DFT results

| formula | symmetry | theory | remark | result |
|---|---|---|---|---|
| hexagonal Sn2W | P6_222 | PBE | - | volume of the conventional unit cell 179.4 Å³; number of formula units Z 3; volume per atom 19.93 Å³ |
| rhombohedral ZnPt4Hf2Mg | R-3m | r2SCAN+SOC | - | volume of the conventional unit cell (hexagonal axes, 24 atoms) 398.1 Å³; volume per atom 16.59 Å³ |
| La5TlSeS3 | Cm | SOGGA | - | volume of the conventional unit cell (20 atoms) 529.9 Å³; volume per atom 26.50 Å³ |
| hexagonal Rh6MgSi4 | P-6m2 | PET-MAD-S 1.6 (machine-learned potential) | - | volume of the conventional unit cell (Z = 1) 154.2 Å³; volume per atom 14.02 Å³ |
| orthorhombic In2Mn3Re3C2 | Pmmm | PBEsol | not the ground state | volume of the conventional unit cell 130.6 Å³; number of formula units Z 1 |
| orthorhombic FeY2Ge6 | Amm2 | r2SCAN | - | volume of the conventional unit cell 353.2 Å³; number of formula units Z 2 |
| quartz (SiO2) | P3_121 | SevenNet-0 (machine-learned potential) | - | volume of the conventional unit cell 120.4 Å³; number of formula units Z 3 |
| tetragonal NbZrGaO6 | I-4 | r2SCAN | - | volume of the conventional unit cell (Z = 8) 829.4 Å³ |
| orthorhombic AlAgB4 | Immm | SevenNet-l3i5 (machine-learned potential) | - | volume of the conventional unit cell (Z = 2) 119.3 Å³ |
| BaLaTe2 | C2/m | r2SCAN | - | volume of the conventional unit cell (8 atoms) 306.8 Å³ |
| orthorhombic MgSc4Sb5 | Immm | r2SCAN+rVV10 | - | volume of the conventional unit cell (20 atoms) 507.8 Å³; volume per atom 25.39 Å³ |
| ZrSiC2 | Pmn21 | PET-OMAD-S (machine-learned potential) | - | volume of the conventional unit cell (Z = 2) 92.21 Å³ |
| tetragonal Ga2CuNiPd4 | P4/mmm | r2SCAN | - | volume of the conventional unit cell 108.5 Å³; number of atoms in the cell 8 |
| rhombohedral FeCuO2 | R-3m | r2SCAN+U | - | volume of the conventional unit cell (hexagonal axes) 275.3 Å³; number of atoms in the cell 24 |
| rhombohedral Hf8B3NO4 | R-3m | PBEsol | - | volume of the conventional unit cell (hexagonal axes) 589.3 Å³; number of formula units Z 3; volume per atom 12.28 Å³ |
| Nd2W3O12 | C2/c | HSE06 | - | volume of the conventional unit cell (68 atoms) 1001 Å³ |
| cubic RhMgAgH6 | F-43m | AM05 | - | volume of the conventional unit cell (36 atoms) 297.8 Å³ |
| Ag2HgSiTe3Se | P1 | r2SCAN+rVV10 | - | volume of the conventional unit cell 236.7 Å³; number of atoms in the cell 8 |
| trigonal Be2ScP2 | P-3m1 | PBE | - | volume of the conventional unit cell (5 atoms) 70.60 Å³ |
| monoclinic SnPbAg2F8 | P2/m | r2SCAN | - | volume of the conventional unit cell 183.0 Å³; number of formula units Z 1 |
| tetragonal Ga5CoY | P4/mmm | PET-OMat-S (machine-learned potential) | - | volume of the conventional unit cell (Z = 1) 122.4 Å³ |
| monoclinic AlBeHgCuTe4 | Pc | r2SCAN+rVV10 | - | volume of the conventional unit cell (Z = 2) 437.8 Å³; volume per atom 27.36 Å³ |
| hexagonal WSSe | P-6m2 | PET-MAD-S 1.6+D3(BJ) (machine-learned potential) | - | volume of the conventional unit cell (6 atoms) 115.5 Å³ |
| tetragonal GaSr2BaO4F | I4/mcm | r2SCAN | - | volume of the conventional unit cell 546.9 Å³; number of formula units Z 4; volume per atom 15.19 Å³ |
| Tl2CdTiO4 | I-4 | LDA | - | volume of the conventional unit cell 280.5 Å³; number of atoms in the cell 16 |
| orthorhombic Ga2SiO5 | Pnma | r2SCAN | - | volume of the conventional unit cell 361.6 Å³; number of formula units Z 4 |
| monoclinic Sn3MoS5Se3 | Cm | PBEsol | - | volume of the conventional unit cell 574.4 Å³; number of formula units Z 2 |
| tetragonal ZnB2Se4 | I-4 | r2SCAN | - | volume of the conventional unit cell (Z = 2) 261.9 Å³ |
| Hg3Te2Br2 | I213 | r2SCAN | - | volume of the conventional unit cell 920.6 Å³; number of formula units Z 4; volume per atom 32.88 Å³ |
| Zn2P | Fm-3m | HSE06 | - | volume of the conventional unit cell 212.9 Å³; number of formula units Z 4 |
| cubic Laves phase Co2Ta | - | PBE | - | volume of the conventional unit cell 305.2 Å³; number of atoms in the cell 24 |
| rhombohedral Zn9ZrMg2 | R-3m | r2SCAN | - | volume of the conventional unit cell (hexagonal axes, Z = 3) 564.5 Å³ |